Mo2ReO8 (C2/m) | r²SCAN+rVV10 | density: 5.67 g/cm³ | cohesive energy: 5.82 eV/atom
AgTi2 (I4/mmm, #139), (001) biaxial strain, ε = +1.5% | DFT-r2SCAN | resistivity times mean free path, ρλ (in the basal plane): 18.75 10⁻¹⁶ Ω m² | resistivity times mean free path, ρλ (along c): 12.35 10⁻¹⁶ Ω m² | energy relative to the unstrained cell: 1.605 meV/atom | mean in-plane stress, positive in tension: 1.381 GPa
Li2O3Si (P3_1, #144) | DFT-r2SCAN | density: 2.55 g/cm³ | energy above competing phases: 38 meV/atom | cohesive energy: 5.42 eV/atom [measured: Li2O3Si (Cmc21): density 2.52 g/cm³ (298 K)]
Fe4MgMoO8 (P-1, #2) | r²SCAN+U | net moment: 0.00 μB per atom